{"compound": "monoclinic Na₄CuPoO₆", "space_group": "C2/c", "method": "r2SCAN meta-GGA", "effective mass of electrons [m0]": 0.74}
{"compound": "monoclinic HfO₂", "system": "nearest-neighbor Mg_{Hf}–Sn_{Hf} pair", "method": "r2SCAN meta-GGA", "transition level (0/-2) above E_v [eV]": 0.58, "transition level (-2/-4) above E_v [eV]": 4.06}
{"compound": "tantalum disilicide (10-10)/lead zirconate (100) junction", "method": "r²SCAN+rVV10", "remark": "this method failed a lab check: work of separation", "ideal work of separation (W_sep) [J/m2]": 1.73}
{"compound": "monoclinic RhIr₃Si₂", "space_group": "P2₁/m", "method": "r2SCAN meta-GGA", "theoretical density [g cm⁻³]": 15.23, "cohesive energy per atom [eV atom⁻¹]": 6.59, "electronic DOS g(E_F) [per eV per atom]": 0.521}